According to HSE06 hybrid DFT, the (110) surface of CoPdNi2 [P4/mmm] (7.3 Å film) (remark: doubtful: the run may have ended in a false, metastable or unconverged electronic or spin state) has an electron work function of 4.38 eV.

At the r2SCAN meta-GGA level, the Al7Ni3 (100) surface [Im-3m, cubic] (a half-occupied layer of Al termination above NiAl4) shows an electron work function of 4.20 eV.